Calculations on Ta6Si5 in Ibam with r²SCAN yield an imaginary part of the interband dielectric function at 0.5 eV of 86, an imaginary part of the interband dielectric function at 0.75 eV of 48, an imaginary part of the interband dielectric function at 1 eV of 41, an imaginary part of the interband dielectric function at 1.25 eV of 32, an imaginary part of the interband dielectric function at 1.5 eV of 28 and an imaginary part of the interband dielectric function at 2 eV of 19.

With r²SCAN, we obtain for Mg2PdAgAu4 in P4/mmm an imaginary part of the interband dielectric function at 0.5 eV of 53, an imaginary part of the interband dielectric function at 0.75 eV of 26, an imaginary part of the interband dielectric function at 1 eV of 19, an imaginary part of the interband dielectric function at 1.25 eV of 12, an imaginary part of the interband dielectric function at 1.5 eV of 9.1 and an imaginary part of the interband dielectric function at 2 eV of 8.0.

With r²SCAN, we obtain for Y2PtAu in Fm-3m an imaginary part of the interband dielectric function at 0.5 eV of 39, an imaginary part of the interband dielectric function at 0.75 eV of 16, an imaginary part of the interband dielectric function at 1 eV of 11, an imaginary part of the interband dielectric function at 1.25 eV of 8.4, an imaginary part of the interband dielectric function at 1.5 eV of 5.3 and an imaginary part of the interband dielectric function at 2 eV of 4.4.

With r²SCAN, we obtain for MoFe4Ni in F-43m an imaginary part of the interband dielectric function at 0.5 eV of 56, an imaginary part of the interband dielectric function at 0.75 eV of 85, an imaginary part of the interband dielectric function at 1 eV of 60, an imaginary part of the interband dielectric function at 1.25 eV of 48, an imaginary part of the interband dielectric function at 1.5 eV of 37 and an imaginary part of the interband dielectric function at 2 eV of 27.

Calculations on MgIrSn in P4/nmm with r²SCAN yield an imaginary part of the interband dielectric function at 0.5 eV of 13, an imaginary part of the interband dielectric function at 0.75 eV of 6.2, an imaginary part of the interband dielectric function at 1 eV of 7.2, an imaginary part of the interband dielectric function at 1.25 eV of 13, an imaginary part of the interband dielectric function at 1.5 eV of 15 and an imaginary part of the interband dielectric function at 2 eV of 18.

Calculations on Y3RhPt2Zn3 in P-62m with r²SCAN yield an imaginary part of the interband dielectric function at 0.5 eV of 105, an imaginary part of the interband dielectric function at 0.75 eV of 58, an imaginary part of the interband dielectric function at 1 eV of 31, an imaginary part of the interband dielectric function at 1.25 eV of 28, an imaginary part of the interband dielectric function at 1.5 eV of 24 and an imaginary part of the interband dielectric function at 2 eV of 12.

With r²SCAN, we obtain for CoPdPt in Cmcm an imaginary part of the interband dielectric function at 0.5 eV of 66, an imaginary part of the interband dielectric function at 0.75 eV of 64, an imaginary part of the interband dielectric function at 1 eV of 65, an imaginary part of the interband dielectric function at 1.25 eV of 51, an imaginary part of the interband dielectric function at 1.5 eV of 43 and an imaginary part of the interband dielectric function at 2 eV of 27.

With r²SCAN, we obtain for Ti3Ru4Al in I4/mmm an imaginary part of the interband dielectric function at 0.5 eV of 39, an imaginary part of the interband dielectric function at 0.75 eV of 21, an imaginary part of the interband dielectric function at 1 eV of 9.2, an imaginary part of the interband dielectric function at 1.25 eV of 6.0, an imaginary part of the interband dielectric function at 1.5 eV of 12 and an imaginary part of the interband dielectric function at 2 eV of 31.

With r²SCAN, we obtain for BaAg5Ga7 in Imm2 an imaginary part of the interband dielectric function at 3 eV of 13 and an imaginary part of the interband dielectric function at 5 eV of 4.2.

With r²SCAN+rVV10, we obtain for MnPdTe2 in R3m an imaginary part of the interband dielectric function at 3 eV of 4.2 and an imaginary part of the interband dielectric function at 5 eV of 7.2.

With r²SCAN+rVV10, we obtain for Cs3In2I7 in I4/mmm an imaginary part of the interband dielectric function at 3 eV of 1.1 and an imaginary part of the interband dielectric function at 5 eV of 3.5.

With r²SCAN, we obtain for MgRhAu2 in P4/mmm an imaginary part of the interband dielectric function at 0.5 eV of 61, an imaginary part of the interband dielectric function at 0.75 eV of 42, an imaginary part of the interband dielectric function at 1 eV of 30, an imaginary part of the interband dielectric function at 1.25 eV of 22, an imaginary part of the interband dielectric function at 1.5 eV of 19 and an imaginary part of the interband dielectric function at 2 eV of 20.

With r²SCAN+rVV10, we obtain for CaLaBiO in P4/nmm an imaginary part of the interband dielectric function at 0.5 eV of 6.2, an imaginary part of the interband dielectric function at 0.75 eV of 3.9, an imaginary part of the interband dielectric function at 1 eV of 2.5, an imaginary part of the interband dielectric function at 1.25 eV of 1.5, an imaginary part of the interband dielectric function at 1.5 eV of 1.5 and an imaginary part of the interband dielectric function at 2 eV of 2.5.

Calculations on ScTi2P in Cmcm with r²SCAN yield an imaginary part of the interband dielectric function at 0.5 eV of 37, an imaginary part of the interband dielectric function at 0.75 eV of 38, an imaginary part of the interband dielectric function at 1 eV of 36, an imaginary part of the interband dielectric function at 1.25 eV of 31, an imaginary part of the interband dielectric function at 1.5 eV of 24 and an imaginary part of the interband dielectric function at 2 eV of 16.

With r²SCAN, we obtain for ScHf2Zr4Ti in P4/mmm an imaginary part of the interband dielectric function at 3 eV of 13 and an imaginary part of the interband dielectric function at 5 eV of 7.1.

With r²SCAN, we obtain for Co8Ga in I4/mmm an imaginary part of the interband dielectric function at 3 eV of 13 and an imaginary part of the interband dielectric function at 5 eV of 4.8.

With r²SCAN, we obtain for BaRu2P2 in I4/mmm an imaginary part of the interband dielectric function at 3 eV of 14 and an imaginary part of the interband dielectric function at 5 eV of 8.0.

With r²SCAN, we obtain for Sr2Pt3ZnSi4 in P-4m2 an imaginary part of the interband dielectric function at 0.5 eV of 59, an imaginary part of the interband dielectric function at 0.75 eV of 42, an imaginary part of the interband dielectric function at 1 eV of 22, an imaginary part of the interband dielectric function at 1.25 eV of 22, an imaginary part of the interband dielectric function at 1.5 eV of 20 and an imaginary part of the interband dielectric function at 2 eV of 12.

With r²SCAN, we obtain for ZrCr5P3 in P21/m an imaginary part of the interband dielectric function at 0.5 eV of 57, an imaginary part of the interband dielectric function at 0.75 eV of 46, an imaginary part of the interband dielectric function at 1 eV of 41, an imaginary part of the interband dielectric function at 1.25 eV of 35, an imaginary part of the interband dielectric function at 1.5 eV of 30 and an imaginary part of the interband dielectric function at 2 eV of 25.

Calculations on HfZrCu2Ge4 in P4mm with r²SCAN yield an imaginary part of the interband dielectric function at 0.5 eV of 37, an imaginary part of the interband dielectric function at 0.75 eV of 25, an imaginary part of the interband dielectric function at 1 eV of 29, an imaginary part of the interband dielectric function at 1.25 eV of 34, an imaginary part of the interband dielectric function at 1.5 eV of 27 and an imaginary part of the interband dielectric function at 2 eV of 23.

With r²SCAN, we obtain for La2Ag4Zn3 in Fmmm an imaginary part of the interband dielectric function at 3 eV of 7.2 and an imaginary part of the interband dielectric function at 5 eV of 7.8.

With r²SCAN, we obtain for TaNb5C4 in C2/m an imaginary part of the interband dielectric function at 0.5 eV of 55, an imaginary part of the interband dielectric function at 0.75 eV of 39, an imaginary part of the interband dielectric function at 1 eV of 31, an imaginary part of the interband dielectric function at 1.25 eV of 29, an imaginary part of the interband dielectric function at 1.5 eV of 28 and an imaginary part of the interband dielectric function at 2 eV of 21.

With r²SCAN, we obtain for Ti10GeSb6 in P-31m an imaginary part of the interband dielectric function at 0.5 eV of 67, an imaginary part of the interband dielectric function at 0.75 eV of 48, an imaginary part of the interband dielectric function at 1 eV of 42, an imaginary part of the interband dielectric function at 1.25 eV of 29, an imaginary part of the interband dielectric function at 1.5 eV of 23 and an imaginary part of the interband dielectric function at 2 eV of 16.

Calculations on AgZnAl2 in R3m with r²SCAN yield an imaginary part of the interband dielectric function at 3 eV of 12 and an imaginary part of the interband dielectric function at 5 eV of 2.0.